First-principles data

LiHSeO3 (P212121), (010) facet, O-terminated, with O and LiH beneath, from the bulk band edges by HSE06 -> surface ionization energy 7.19 eV
MnPd4Au (Cmmm) by r2SCAN -> states at the Fermi level 0.59 per eV per atom
CaTa2O6 (P42/mnm) by r2SCAN -> electron density of states mass 3.0 m_e, effective density of conduction states at 300 K 1.3e+20 per cm³, distance to the next conduction band 0.43 eV, hole mass 2.4 m_e, hole density of states mass 2.5 m_e, effective density of valence states at 300 K 9.7e+19 per cm³
1L SnS2 on a Ti (10-10) electrode by r2SCAN+rVV10 (remark: the sheet didn't stay whole) -> unrelaxed work of separation 10.3 J/m², spacing 0.809 Å, work function of the contact 3.85 eV, change of vacuum level on adding the sheet 1.20 eV